Computed values

Q: What does DFT (r2SCAN) give for PuPt2 (space group Fd-3m)?
A: The net magnetic moment is 1.75 μB/atom.

Q: What does r²SCAN+rVV10 give for CaPa2S6 (space group P-31m)?
A: The electron mass (in the ab plane) is 8.1 m_e and the electron mass (along c) is 25 m_e.

Q: What does AFQMC give for Zn2SSe (space group R3m)?
A: The cohesive energy is 3.049 eV/atom.

Q: What does r²SCAN+rVV10 give for Ag2SO4F (space group C2)?
A: The formation energy is -1.06 eV/atom.

Q: What does hybrid DFT (HSE06) give for VScLiO4 (space group Imma)?
A: The calculated band gap is 2.62 eV.

Task: estimate the DFT (r2SCAN) result for Heusler AlMnPd2 (space group Fm-3m).
Answer: highest phonon frequency 284 cm-1, mean phonon frequency 169 cm-1, Debye temperature of the mean phonon frequency 325 K, widest phonon gap 33 cm-1, zero point energy 31.5 meV/atom and isochoric specific heat at 298 K 0.318 J/(g K)

Q: What does DFT (PBEsol) give for TcCa2C2 (space group Pnma)?
A: The shear modulus is 38 GPa and the Young's modulus is 94 GPa.

Task: estimate the HSE06 + spin-orbit coupling result for holes in La(H2PO2)3 (space group P-1).
Answer: highest power factor over relaxation time (300 K) 5.7 ×10¹⁰ W/(m K² s), highest power factor over relaxation time (600 K) 7.9 ×10¹⁰ W/(m K² s) and highest power factor over relaxation time (900 K) 7.8 ×10¹⁰ W/(m K² s)

Q: What does r²SCAN with HSE06 band edges give for a Co-on-Hg substitution (Co_Hg) in BeHgS2 (space group Pna21) (in the growth that favours it most) (remark: further charges may be stable)?
A: The formation energy with Fermi level in mid gap is 0.24 eV.

Q: What does DFT (r2SCAN) give for AuKTe2 (space group P4/mbm)?
A: The formation energy is -0.62 eV/atom.

Task: estimate the DFT (r2SCAN) result for Al2CuAgO4 (space group P-6m2).
Answer: net magnetic moment 0.00 μB/atom

Q: What does hybrid DFT (HSE06) give for UKO3Br (space group Cmcm)?
A: The calculated band gap is 3.63 eV.